Task: estimate the PBEsol result for V2ZnB3 in Cmcm.
Answer: magnetic moment per formula unit 0.00 μB

Task: estimate the MVS result for BaCrF6 in R-3m, No. 166.
Answer: magnetic moment per formula unit 2.00 μB

Q: What does LDA give for VS2 (vanadium(IV) sulfide) in P63/mmc, No. 194?
A: The magnetic moment per formula unit is 0.00 μB.

Task: estimate the r2SCAN+rVV10 result for orthorhombic BaI2 in Pnma.
Answer: magnetic moment per formula unit 0.00 μB

Q: What does r2SCAN+U give for Mn9O8Br2 in P-4m2, No. 115 (remark: the magnetic order is undecided)?
A: The magnetic moment per formula unit is 5.00 μB.

Task: estimate the r2SCAN result for Sc3CdN in Pm-3m.
Answer: magnetic moment per formula unit 0.00 μB

Q: What does r2SCAN give for Nb16V15SbO80 in Cm, No. 8?
A: The magnetic moment per formula unit is 0.00 μB.

Q: What does r2SCAN give for LaMnFeSi2 in I-4m2, No. 119?
A: The magnetic moment per formula unit is 0.00 μB.

Q: What does r2SCAN give for YbAs2 in Cmcm?
A: The magnetic moment per formula unit is 0.00 μB.

Task: estimate the HISS result for Be3Mn4Si3O12Se in P-43n (remark: not the ground state).
Answer: magnetic moment per formula unit 20.00 μB

Q: What does r2SCAN give for WSI in F-43m?
A: The magnetic moment per formula unit is 0.00 μB.

Task: estimate the r2SCAN result for ZrB12H12 in C2/c, No. 15.
Answer: magnetic moment per formula unit 0.00 μB